SevenNet-0 (machine-learned potential) gives Sr8Ir4Fe3Co [R3m] a conventional cell volume (hexagonal axes, Z = 3) of 1598 Å³ and a volume per atom of 33.30 Å³. PBEsol gives RbScSe2 [R3m] a cell volume V (hexagonal axes) of 320.3 Å³ and a number of formula units Z of 3. PBEsol predicts that Mg2Sc6N [Fm-3m] has a cell volume of 740.7 Å³, a number of atoms in the cell of 36 and a volume per atom of 20.58 Å³. r²SCAN+U predicts that NaFe(CO3)(SeO3) [R3] has a volume of the unit cell (hexagonal axes, Z = 3) of 349.8 Å³. PBEsol gives Sn8GePb7 [P-4] a unit-cell volume of 588.6 Å³ and a number of atoms in the cell of 16. r²SCAN gives KTlCu4Nb2S8 [Pm] a cell volume (16 atoms) of 376.3 Å³ and a volume per atom of 23.52 Å³. PBEsol gives YScVAsO8 [I-4m2] a volume of the conventional unit cell (24 atoms) of 296.8 Å³. PET-OMat-S (machine-learned potential) predicts that Ga3AsPN [P21] has a unit-cell volume of 216.4 Å³, a number of atoms in the cell of 12 and a volume per atom of 18.03 Å³.